DFT results

formula & symmetry & theory & energy of formation [eV per atom] & experimental value \\
\hline
PrLuSe$_3$ & Cmcm & vdW-DF3-opt2 & -1.90 & - \\
V5Cr6Al & Immm & r2SCAN & -0.02 & - \\
Ba$_5$Sb$_2$OS & P4/mmm & r2SCAN & -1.88 & - \\
C$_{18}$H$_{12}$CuS$_{12}$ & P$\bar{1}$ & HSE06+D3(BJ) & 0.06 & - \\
NbCuZnAl & Pmmm & r2SCAN & -0.24 & - \\
CrB-type NiB & - & r2SCAN & -0.24 & formation enthalpy -46.4 kJ/mol (orthorhombic, 298 K) \\
In$_2$AlGaTe$_4$ & I$\bar{4}$2m & BEEF-vdW & -0.37 & - \\
Ba$_6$IrO$_8$ & Fm$\bar{3}$m & r2SCAN & -2.35 & - \\
Hf$_2$P & Pnnm & r2SCAN & -1.10 & - \\
AgAsSe & P21/m & r2SCAN & -0.07 & - \\
Cd4Co & I4/m & SevenNet-l3i5 (machine-learned potential) & 0.17 & - \\
Lu$_5$In$_3$ & P6$_3$/mcm & r2SCAN & -0.46 & - \\
Sc2FeGeC & P4/mmm & r2SCAN & -0.60 & - \\
Ta2NiRuB4 & Cm & r2SCAN & -0.53 & - \\
Ti$_2$WSi$_2$ & P4/mbm & r2SCAN & -0.70 & - \\
Ti$_{11}$Ir$_4$Ga$_9$ & Cmmm & r2SCAN & -0.65 & - \\